DFT results

According to r2SCAN+rVV10, Ba$_{4}$S$_{3}$I$_{2}$ (C2/m) has a magnetic moment per formula unit of 0.00 μB.

According to DFT-PBE, iron cobalt nickel boride (FeCoNi$_{2}$B$_{2}$) (Fmm2) has a total magnetic moment of 2.78 μB per formula unit.

At the MS1 level, Cs5CoSO2 (P4/mmm) (remark: another spin order may be lower) shows a magnetic moment of 2.00 μB/formula unit.

According to r2SCAN+rVV10, InC (Pcc2) has a magnetic moment per formula unit of 0.00 μB.

At the DFT-r2SCAN level, copper chromium titanium sulfide (Cu$_{2}$Cr$_{3}$TiS$_{8}$) (R$\bar{3}$m) shows a net moment per formula unit of 8.16 μB.

At the DFT-r2SCAN level, Li$_{2}$RhO$_{3}$ (lithium rhodate(IV)) (C2/m) (remark: the magnetic order is undecided) shows a net magnetic moment per f.u. of 1.00 μ_B.

At the DFT-r2SCAN level, CuSeO$_{4}$ (cupric selenate) (P4/n) shows a net moment of 0.00 μB/formula unit.

At the DFT-r2SCAN level, bismuth nickel sulfide (Bi$_{2}$Ni$_{9}$S$_{8}$) (P4/mmm) shows a net magnetic moment of 0.00 μB per formula unit.

According to DFT-r2SCAN, iron silicide (Fe$_{5}$Si$_{3}$) (P4/mmm) has a total magnetic moment of 0.00 μB/formula unit.

According to DFT-r2SCAN, NaPtAg intermetallic (F$\bar{4}$3m) has a total spin moment of 0.00 μB per formula unit.

At the r2SCAN+rVV10 level, Cs2Cd3GeAs4 (C222) shows a total spin moment of 0.00 μB per formula unit.

According to DFT-r2SCAN, Nb$_{3}$Tl intermetallic (Pm$\bar{3}$n) has a magnetic moment of 0.00 μB per formula unit.

According to DFT-r2SCAN, zirconium boride (Zr$_{3}$B$_{2}$) (P6$_{3}$/mmc) has a total spin moment per formula unit of 0.00 μB.

At the r2SCAN+rVV10 level, RbK(OH)$_{2}$ (P2$_{1}$) shows a magnetic moment of 0.00 μB per formula unit.

At the DFT-r2SCAN level, Bi$_{12}$WMo$_{3}$Te$_{2}$O$_{36}$ (P1) shows a magnetic moment of 0.00 μB/formula unit.

According to rev-vdW-DF2, 1T-ZrS2 (P-3m1) has a net moment per formula unit of 0.00 μB.

At the DFT (LDA) level, Rh$_{2}$Co$_{3}$ intermetallic (I4/mmm) shows a magnetic moment of 4.64 μB per formula unit.

According to r2SCAN+rVV10, Co$_{4}$GeSi$_{3}$ (Pm) (remark: another spin order may be lower) has a total magnetic moment of 1.84 μB/formula unit.

At the DFT-r2SCAN level, Sr$_{3}$In$_{4}$Pb intermetallic (Cmcm) shows a net magnetic moment of 0.00 μB per formula unit.

According to HSE06+D3, LiSn3 (I-42d) has a total spin moment of 0.00 μB per formula unit.

At the DFT-r2SCAN level, TaNbO5 (P21/m) shows a magnetic moment per formula unit of 0.00 μB.

At the DFT-r2SCAN level, calcium gallium nitride (CaGa$_{2}$N$_{2}$) (R$\bar{3}$m) shows a net magnetic moment per f.u. of 0.00 μ_B.

At the HSE03 level, stannite-type copper iron tin selenide shows a total spin moment of 0.00 μB/formula unit.

At the DFT-PBE level, NbTaV2O8 (Pm) (remark: another spin order may be lower) shows a total magnetic moment of 3.99 μB per formula unit.

At the r2SCAN+rVV10 level, InAsTe3 (Cm) shows a total spin moment of 0.00 μB per formula unit.

At the DFT (LDA) level, sodium mercury germanide (NaHgGe) (P2$_{1}$/c) shows a magnetic moment per formula unit of 0.00 μB.

At the DFT-r2SCAN level, SrHg$_{5}$ intermetallic (P6/mmm) shows a magnetic moment per formula unit of 0.00 μB.

At the DFT-r2SCAN level, titanium rhodium aluminum germanide (Ti$_{2}$Rh$_{4}$AlGe) (P4/nmm) shows a total magnetic moment of 0.00 μB per formula unit.

According to DFT-r2SCAN, NaYP2O7 (P21/m) has a total spin moment of 0.00 μB/formula unit.

According to r2SCAN+rVV10, LiGaPo2 (I-42d) has a net magnetic moment of 0.00 μB per formula unit.

According to r2SCAN+rVV10, LiSiBO$_{4}$ (R$\bar{3}$) has a magnetic moment of 0.00 μB/formula unit.

According to r2SCAN+U, lithium zinc molybdenum oxide (Li$_{2}$ZnMo$_{2}$O$_{8}$) (R3) has a magnetic moment of 0.00 μB per formula unit.